{"compound": "rhombohedral InRhF6", "space_group": "R-3", "method": "DFT-r2SCAN", "K_0 [GPa]": 40}
{"compound": "monoclinic LiEuBO3", "space_group": "C2/m", "method": "DFT-r2SCAN", "D(E_F) [per eV per atom]": 0.029}
{"compound": "orthorhombic Ba4Li3AgAs4", "space_group": "Imm2", "method": "DFT (LDA)", "remark": "doubtful: it includes the strain energy of another functional's geometry", "enthalpy of formation [eV/atom]": -0.97}
{"compound": "Ba4PtTi2O10", "space_group": "Cmce", "system": "Ti vacancy", "method": "r2SCAN with HSE06 band edges", "spectral width of the emission at T = 300 K (e⁻ capture, initial q = -3) [eV]": 0.54}
{"compound": "Ta2O5(100) (B-type pentoxide type)–Pt3Sn(111) interface", "method": "r2SCAN+rVV10", "interface spacing [angstrom]": 2.15}
{"compound": "monoclinic CaAu3Sn3", "space_group": "P21/m", "system": "(010) surface plane, t_film = 4.7 Å", "method": "DFT-r2SCAN", "work function [eV]": 3.20}
{"compound": "VCo3Zn2", "space_group": "P4/mmm", "method": "DFT-r2SCAN", "enthalpy of formation [eV/atom]": -0.01}
{"compound": "amorphous Ge0.9Zr0.1O2 on monolayer MoS2", "method": "r2SCAN with hybrid band edges", "remark": "a learned potential made the glass; this method failed its lab check", "conduction band lineup (Ge0.9Zr0.1O2 measured from MoS2) [eV]": 1.04, "valence band lineup (MoS2 measured from Ge0.9Zr0.1O2) [eV]": 3.397}
{"compound": "lacunar spinel GaTi4S8", "system": "(100) surface plane, top layer 2 S, then 2 S and 2 Ti", "method": "DFT-r2SCAN", "outward relaxation of surface S atoms relative to the slab center [angstrom]": 0.09}
{"compound": "C6H8F12N4Ta2", "space_group": "P21/c", "method": "r2SCAN+rVV10", "theoretical SOC-corrected minimum direct gap [eV]": 3.95}
{"compound": "Y2NiRh3Ge4", "space_group": "P-4m2", "method": "DFT-r2SCAN", "number of electrons in occupied 4s states per Ge atom": 1.3, "occupied Ge 4s band center relative to the Fermi level [eV]": -9.69, "number of electrons in occupied 4p states per Ge atom": 2.9, "occupied Ge 4p band center relative to the Fermi level [eV]": -3.90}
{"compound": "KInSnCl6", "space_group": "P312", "method": "r2SCAN+rVV10", "In–Cl nearest-neighbor distance [angstrom]": 2.53, "Sn–Cl nearest-neighbor distance [angstrom]": 2.84, "K–Cl nearest-neighbor distance [angstrom]": 3.10}